Computed values

Tl2IF [R-3m, #166] / r2SCAN+rVV10 / magnetization M 0.00 μB/atom
ordered Ga0.5Al0.5N [Cm, #8] / HSE06@PBE / computed direct band gap 4.050 eV
Mo5Li4O10 [P-1, #2] / r2SCAN / computed band-gap energy 0.27 eV
WPdBa2O6 [I4/m, #87] / r2SCAN / ρ_calc 7.65 g cm⁻³ / ΔE vs. competing phases 60 meV per atom / cohesion energy 5.74 eV atom⁻¹